Computed values

At the AMSET, without screening, in r2SCAN with spin-orbit coupling level, In$_2$S$_3$ (diindium trisulfide) [Fddd, No. 70] (temperature: 300, carriers: electrons, doping: 19) shows a mobility of electrons at 300 K by AMSET of 22 cm²/(V s), a Seebeck coefficient with 10¹⁹ electrons per cm³ at 300 K by AMSET of -309 μV/K and a peak power factor with electrons at 300 K by AMSET of 5.0 μW/(cm K²). As measured, In2S3 (I41/amd) has an electron mobility of 17.6 cm²/(V s).